Calculated properties

Calculations on the (10-11) surface of Sr5(AsO4)3F (P63/m) (ending in half a plane of O over Sr, O, half a plane of O and SrAsO, from the bulk band edges) with r2SCAN yield a surface ionisation energy of 6.3 eV.

With HSE06, we obtain for monoclinic MnCl2·4H2O (P21/c) a theoretical lowest direct bandgap of 5.38 eV.